Simulation summary

Within PBEsol, V10CuAu (C2/m, no. 12) is found to have a cell volume of 315.0 Å³ and a number of formula units Z of 2. Within r2SCAN+U+rVV10, Y2CoSnO6 (R-3m, no. 166) is found to have a unit-cell volume (hexagonal axes) of 408.0 Å³ and a number of formula units Z of 3. Sn2CdBi2 (I4/mmm, no. 139) was studied in PBEsol+SOC, where its unit cell volume (10 atoms) equals 297.4 Å³. SrPtAl6 (P4/mmm, no. 123) was studied in PBEsol+SOC, where its unit cell volume (Z = 1) equals 157.4 Å³. Within PBE, PbMnPAs (P3m1, no. 156) is found to have a cell volume V (Z = 1) of 88.50 Å³. In2NP (P-4m2, no. 115) was studied in PBE+D3(BJ), where its cell volume equals 82.01 Å³, its number of atoms in the cell equals 4 and its volume per atom equals 20.50 Å³. Within HSE12, InGa3AsSb3 (R3m, no. 160) is found to have a unit cell volume (hexagonal axes) of 689.1 Å³ and a number of formula units Z of 3. Nb8CuNi3Ag12 (R-3m, no. 166) was studied in PBEsol, where its cell volume (hexagonal axes, 72 atoms) equals 1164 Å³. BiAlSe2F4 (C2/m) was studied in r2SCAN+rVV10, where its conventional cell volume (64 atoms) equals 1115 Å³. SiSn (Cm) was studied in PBEsol, where its volume of the conventional unit cell equals 319.1 Å³ and its number of formula units Z equals 6. LuTaW2B8 (P6/mmm, no. 191) was studied in r2SCAN, where its unit cell volume (12 atoms) equals 111.2 Å³. L12 Mn3Ir (Pm-3m, no. 221) was studied in PBE, where its unit cell volume (4 atoms) equals 50.08 Å³ and its volume per atom equals 12.52 Å³.